Computed values

With PBEsol, we obtain for beta-brass (CuZn) (-1% isotropic strain within the (111) plane) a length of lattice vector a of 2.895 Å, a density of 8.821 g/cm3, a mean NN distance of 2.499 Å, a shortest Zn–neighbor distance in the first coordination shell of 2.499 Å, a distance from Zn to its farthest first-shell neighbor of 2.533 Å and a strain perpendicular to the (111) plane of 0.546 %. Experimentally, unstrained CuZn (CsCl type (B2), Pm-3m) has a = 2.951 Å. Experimentally, unstrained CuZn (zhanghengite, Pm-3m) has a density of 8.32 g/cm³ (calculated from X-ray cell).